With HSE06 + spin-orbit coupling, we obtain for AlGeTe₃ in P3̄1m, no. 162 an undoped Seebeck coefficient at 900 K in the density-of-states scattering model of 125 μV/K.

With HSE12, we obtain for alpha-calcium hydride a calculated lowest direct band-gap energy E_dir of 5.287 eV.

With DFT (PBEsol), we obtain for V₂Co₃Ni in Cmmm, no. 65 a cell volume per atom of 10.8 Å³ per atom.

Calculations on Ba2SrFe2O6 in I4/mmm with HSE06 hybrid DFT yield a calculated minimum vertical gap between the valence and conduction bands of 3.50 eV.